{"formula": "D019 Mn3Ge", "case": "+1.5% axial strain along [0001] at fixed cross-section", "measured": "unstrained Mn3Ge (D0_19, P63/mmc): ordered moment 2.4 μB (for Mn, 77 K, composition Mn3.4Ge)", "xc": "GGA-PBEsol", "density of states within about 0.2 eV of the Fermi level [states/eV per atom]": 1.237, "spin polarisation near the Fermi level [%]": 48.16, "largest spin moment on one atom [μB]": 1.509, "energy relative to the unstrained cell [meV/atom]": 2.668, "uniaxial stress, positive in tension [GPa]": 5.883}
{"formula": "LiInI2", "sg": "Pnma, orthorhombic", "xc": "r2SCAN+rVV10", "volume [Å³/atom]": 35.4}